[r²SCAN, harmonic] tetragonal Ga₂SSi (space group I-42d): ratio of the lowest phonon gap's upper edge to its lower (1 if there is no gap) by r2SCAN = 1.19, zero-point energy by r2SCAN = 41.7 meV per atom, vibrational entropy at 298 K by r2SCAN = 114.4 J/(mol K)
[r²SCAN] monoclinic BaBi₂F₈ (space group C2/m): isochoric heat capacity (50 K) = 73 J/(mol K), isochoric heat capacity (100 K) = 154 J/(mol K), isochoric heat capacity (200 K) = 228 J/(mol K), isochoric heat capacity (298 K) = 251 J/(mol K), isochoric heat capacity (600 K) = 268 J/(mol K), isochoric heat capacity (1000 K) = 272 J/(mol K)
[r²SCAN+rVV10] monoclinic PtS₂Se₄Ta₂ (space group C2/m): energy above hull = 26 meV/atom, cohesive energy = 5.26 eV/atom, states at Fermi level = 0.13 per eV per atom, unenhanced Sommerfeld coefficient = 2.79 mJ/(mol K²), density = 8.04 g/cm³, formation energy with spin-orbit coupling = -0.834 eV/atom
[PBEsol+DMFT] TiTaSi2 (space group P2/m): electronic heat capacity coefficient γ = 7.932 mJ/(mol K²)
[r²SCAN, harmonic] C₂Ti₃Zn MAX phase, element: Zn, at: M: ratio of the lowest phonon gap's upper edge to its lower (1 if there is no gap) by r2SCAN = 1.37, zero-point energy by r2SCAN = 67.3 meV per atom, vibrational entropy at 298 K by r2SCAN = 117.0 J/(mol K), lowest phonon at M (negative if imaginary) by r2SCAN = 80 cm⁻¹, mean frequency of Zn's vibrations by r2SCAN = 104 cm⁻¹, mean force constant of Zn by r2SCAN = 50 N/m
[r²SCAN] InHf3N2 (space group P63/mmc): energy above hull = 27 meV/atom, cohesive energy = 6.55 eV/atom, states at Fermi level = 0.39 per eV per atom, unenhanced Sommerfeld coefficient = 5.52 mJ/(mol K²), density = 12.53 g/cm³, formation energy with spin-orbit coupling = -1.369 eV/atom
[PBEsol+DMFT] rhombohedral Ta₄Ti (space group R-3m), -3.6% biaxial strain in the (0001) plane: electronic heat capacity coefficient γ = 20.575 mJ/(mol K²)
[r²SCAN] MnRhIr3 (space group Cm): energy above hull = 20 meV/atom, cohesive energy = 6.20 eV/atom, states at Fermi level = 0.84 per eV per atom, unenhanced Sommerfeld coefficient = 9.85 mJ/(mol K²), density = 17.49 g/cm³, formation energy with spin-orbit coupling = -0.195 eV/atom